DFT results

[r2SCAN] CuCaSrGeSi2 (space group Fmmm): field gradient Vzz (Sr) = -0.54 ×10²¹ V/m², field gradient's asymmetry (Sr) = 0.24, quadrupole coupling size (Sr) = 3.98 MHz, highest NQR line (Sr) = 0.660 MHz, field gradient Vzz (Ca) = 0.29 ×10²¹ V/m², field gradient's asymmetry (Ca) = 0.74
[r2SCAN] ReHo3B7 (space group Cmcm): field gradient Vzz (Re) = -4.59 ×10²¹ V/m², field gradient's asymmetry (Re) = 0.12, quadrupole coupling size (Re) = 215 MHz, highest NQR line (Re) = 64.4 MHz
[r2SCAN] RbAlF4 (rubidium tetrafluoroaluminate) (space group Pmmn): field gradient Vzz (Al) = -2.77 ×10²¹ V/m², field gradient's asymmetry (Al) = 0.02, quadrupole coupling size (Al) = 9.82 MHz, highest NQR line (Al) = 2.95 MHz
[r2SCAN] Sn3Ni12Nb (space group P4/mmm): field gradient Vzz (Nb) = 2.78 ×10²¹ V/m², field gradient's asymmetry (Nb) = 0.00, quadrupole coupling size (Nb) = 21.5 MHz, highest NQR line (Nb) = 3.58 MHz
[r2SCAN] Pd6CuSb2 (space group C2/m): field gradient Vzz (Cu) = 2.69 ×10²¹ V/m², field gradient's asymmetry (Cu) = 0.84, quadrupole coupling size (Cu) = 14.3 MHz, highest NQR line (Cu) = 7.94 MHz, field gradient Vzz (Sb) = 4.85 ×10²¹ V/m², field gradient's asymmetry (Sb) = 0.48
[r2SCAN+rVV10] MnCoRb2S4 (space group Fddd): field gradient Vzz (Rb) = 1.90 ×10²¹ V/m², field gradient's asymmetry (Rb) = 0.96, quadrupole coupling size (Rb) = 6.13 MHz, highest NQR line (Rb) = 3.50 MHz, field gradient Vzz (Co) = -4.90 ×10²¹ V/m², field gradient's asymmetry (Co) = 0.03
[r2SCAN+rVV10] CuCs2I2Cl4 (space group I4/mmm): field gradient Vzz (Cs) = 2.73 ×10²¹ V/m², field gradient's asymmetry (Cs) = 0.00, quadrupole coupling size (Cs) = 0.226 MHz, highest NQR line (Cs) = 0.049 MHz, field gradient Vzz (Cu) = -1.06 ×10²¹ V/m², field gradient's asymmetry (Cu) = 0.00
[r2SCAN+rVV10] Ag3TeSe3Cl (space group R3m): field gradient Vzz (Cl) = -6.38 ×10²¹ V/m², field gradient's asymmetry (Cl) = 0.00, quadrupole coupling size (Cl) = 12.6 MHz, highest NQR line (Cl) = 6.30 MHz
[r2SCAN] Ti5ScC6 (space group C2/m): field gradient Vzz (Sc) = 0.11 ×10²¹ V/m², field gradient's asymmetry (Sc) = 0.21, quadrupole coupling size (Sc) = 0.576 MHz, highest NQR line (Sc) = 0.123 MHz
[r2SCAN] AgPt2RhSc4 (space group R-3m): field gradient Vzz (Rh) = 1.43 ×10²¹ V/m², field gradient's asymmetry (Rh) = 0.00, field gradient Vzz (Ag) = -0.69 ×10²¹ V/m², field gradient's asymmetry (Ag) = 0.00
[r2SCAN] YMgNi (space group C2/m): field gradient Vzz (Ni) = -3.85 ×10²¹ V/m², field gradient's asymmetry (Ni) = 0.74, quadrupole coupling size (Ni) = 15.1 MHz, highest NQR line (Ni) = 8.20 MHz
[r2SCAN] W3CeRb2O12 (space group R-3m): field gradient Vzz (Rb) = -0.64 ×10²¹ V/m², field gradient's asymmetry (Rb) = 0.00, quadrupole coupling size (Rb) = 2.07 MHz, highest NQR line (Rb) = 1.04 MHz, field gradient Vzz (Ce) = 4.75 ×10²¹ V/m², field gradient's asymmetry (Ce) = 0.00
[r2SCAN] La3Mg2Pd4 (space group C2/m): field gradient Vzz (Mg) = 2.50 ×10²¹ V/m², field gradient's asymmetry (Mg) = 0.09, quadrupole coupling size (Mg) = 12.0 MHz, highest NQR line (Mg) = 3.61 MHz
[r2SCAN] TaInBa4O8 (space group Cmmm): field gradient Vzz (In) = -10.8 ×10²¹ V/m², field gradient's asymmetry (In) = 0.05, quadrupole coupling size (In) = 201 MHz, highest NQR line (In) = 33.5 MHz, field gradient Vzz (Ta) = 3.48 ×10²¹ V/m², field gradient's asymmetry (Ta) = 0.56
[r2SCAN] BaPbF6 (space group R-3): field gradient Vzz (Ba) = 5.92 ×10²¹ V/m², field gradient's asymmetry (Ba) = 0.00, quadrupole coupling size (Ba) = 33.8 MHz, highest NQR line (Ba) = 16.9 MHz, field gradient Vzz (Pb) = -14.7 ×10²¹ V/m², field gradient's asymmetry (Pb) = 0.00
[r2SCAN] UYLaO6 (space group P-31c): field gradient Vzz (U) = 39.9 ×10²¹ V/m², field gradient's asymmetry (U) = 0.00, field gradient Vzz (O) = 1.31 ×10²¹ V/m², field gradient's asymmetry (O) = 0.43, quadrupole coupling size (O) = 0.812 MHz, highest NQR line (O) = 0.235 MHz
[r2SCAN] garnet-type Y2Sr3Ge3O12: field gradient Vzz (Sr) = -7.71 ×10²¹ V/m², field gradient's asymmetry (Sr) = 0.57, quadrupole coupling size (Sr) = 56.9 MHz, highest NQR line (Sr) = 9.22 MHz, field gradient Vzz (Y) = 5.21 ×10²¹ V/m², field gradient's asymmetry (Y) = 0.00
[r2SCAN+rVV10] Ag2BaSbTe4 (space group I222): field gradient Vzz (Sb) = 1.34 ×10²¹ V/m², field gradient's asymmetry (Sb) = 0.23, quadrupole coupling size (Sb) = 17.5 MHz, highest NQR line (Sb) = 5.21 MHz, field gradient Vzz (Te) = 42.5 ×10²¹ V/m², field gradient's asymmetry (Te) = 0.88
[r2SCAN+U] FeCoYO5 (space group P2_1/c): field gradient Vzz (Fe) = 5.67 ×10²¹ V/m², field gradient's asymmetry (Fe) = 0.25
[r2SCAN+rVV10] CuCeCaSe3 (space group Cmcm): field gradient Vzz (Ca) = -1.65 ×10²¹ V/m², field gradient's asymmetry (Ca) = 0.32, quadrupole coupling size (Ca) = 1.63 MHz, highest NQR line (Ca) = 0.346 MHz, field gradient Vzz (Cu) = -1.00 ×10²¹ V/m², field gradient's asymmetry (Cu) = 0.71
[r2SCAN] PdLa2Ca (space group Pnma): field gradient Vzz (Ca) = -1.70 ×10²¹ V/m², field gradient's asymmetry (Ca) = 0.14, quadrupole coupling size (Ca) = 1.68 MHz, highest NQR line (Ca) = 0.359 MHz, field gradient Vzz (La) = -4.50 ×10²¹ V/m², field gradient's asymmetry (La) = 1
[r2SCAN+rVV10] ZnPdCaBa (space group R3m): field gradient Vzz (Zn) = 7.57 ×10²¹ V/m², field gradient's asymmetry (Zn) = 0.00, quadrupole coupling size (Zn) = 22.3 MHz, highest NQR line (Zn) = 6.70 MHz
[r2SCAN+rVV10] Cu3SbTe4 (space group I-42m): field gradient Vzz (Sb) = -0.32 ×10²¹ V/m², field gradient's asymmetry (Sb) = 0.00, quadrupole coupling size (Sb) = 4.25 MHz, highest NQR line (Sb) = 1.28 MHz, field gradient Vzz (Te) = 53.6 ×10²¹ V/m², field gradient's asymmetry (Te) = 0.09
[r2SCAN] BaPuO2N (space group P4/mmm): field gradient Vzz (Ba) = 3.99 ×10²¹ V/m², field gradient's asymmetry (Ba) = 0.22, quadrupole coupling size (Ba) = 22.8 MHz, highest NQR line (Ba) = 11.5 MHz, field gradient Vzz (O) = -2.26 ×10²¹ V/m², field gradient's asymmetry (O) = 0.94